Simulation summary

Within r²SCAN, Li2CdGeSe4 (space group Pmn2_1) is found to have a conventional cell volume of 396.2 Å³, a number of formula units Z of 2 and a volume per atom of 24.76 Å³.
Ti2Ni5Pt (space group Cmcm) was studied in GGA-PBE, where its conventional cell volume equals 398.4 Å³ and its number of atoms in the cell equals 32.
V2CAs2 (space group R-3m) was studied in r2SCAN+rVV10, where its conventional cell volume (hexagonal axes) equals 222.0 Å³ and its number of atoms in the cell equals 15.
Within r²SCAN, BaNiP (space group P6_3/mmc) is found to have a conventional cell volume of 132.1 Å³ and a number of atoms in the cell of 6.
Within GGA-PBE, TiC (space group P-6m2) is found to have a conventional cell volume (Z = 1) of 21.63 Å³.
ScTi4N4 (space group I4/m) was studied in r²SCAN, where its conventional cell volume (Z = 2) equals 196.6 Å³ and its volume per atom equals 10.92 Å³.
Within r²SCAN, t-Te is found to have a conventional cell volume (3 atoms) of 107.1 Å³.
Within MACE-MPA-0 (machine-learned potential), TiCo2Al3 (space group P4/mmm) is found to have a conventional cell volume of 78.48 Å³ and a number of atoms in the cell of 6.
CuZnS2 (space group P-6m2) was studied in PBE+D3(BJ), where its conventional cell volume (12 atoms) equals 223.3 Å³ and its volume per atom equals 18.60 Å³.
Within GFN1-xTB (tight binding), Ga3PAs2 (space group Cm) is found to have a conventional cell volume (Z = 4) of 563.2 Å³ and a volume per atom of 23.47 Å³.
Fe5RuPd4 (space group Cmmm) was studied in GGA-PBEsol, where its conventional cell volume (20 atoms) equals 258.7 Å³.
Within r2SCAN+U, Y2VO5 (space group C2/c) is found to have a conventional cell volume (Z = 8) of 898.6 Å³.
TeSe (space group P1) was studied in r2SCAN+rVV10, where its conventional cell volume (Z = 3) equals 181.7 Å³.
Y5LuRu4Ni2 (space group I4/mmm) was studied in HISS, where its conventional cell volume (24 atoms) equals 459.4 Å³ and its volume per atom equals 19.14 Å³.
ordered Ga0.5Al0.5Bi (space group R3m) was studied in GGA-PBE, where its conventional cell volume (hexagonal axes) equals 402.0 Å³, its number of atoms in the cell equals 12 and its volume per atom equals 33.50 Å³.
MgCr4Se8 (space group F-43m) was studied in r²SCAN, where its conventional cell volume equals 1145 Å³ and its number of formula units Z equals 4.
NaMn7Ir6As (space group P4/nmm) was studied in r²SCAN, where its conventional cell volume equals 439.8 Å³ and its number of formula units Z equals 2.
LuYAl2O6 (space group P4/mmm) was studied in GGA-PBEsol, where its conventional cell volume (Z = 1) equals 99.19 Å³ and its volume per atom equals 9.919 Å³.
Within GGA-PBE, RbAuO (space group Cmcm) is found to have a conventional cell volume (Z = 4) of 298.7 Å³ and a volume per atom of 24.89 Å³.
ordered Na0.5Li0.5NbS2 (space group P-3m1) was studied in rVV10, where its conventional cell volume (8 atoms) equals 137.7 Å³.
Within r²SCAN, TaSi2 (space group Fddd) is found to have a conventional cell volume of 349.4 Å³ and a number of atoms in the cell of 24.
Within GGA-PBE, Li2CO3 (space group C2/m) is found to have a conventional cell volume (24 atoms) of 226.3 Å³.
Within r²SCAN, fluorite-type NiSi2 is found to have a conventional cell volume (12 atoms) of 155.9 Å³.
Y5Te (space group P4/mmm) was studied in PET-OMat-S (machine-learned potential), where its conventional cell volume equals 185.5 Å³ and its number of atoms in the cell equals 6.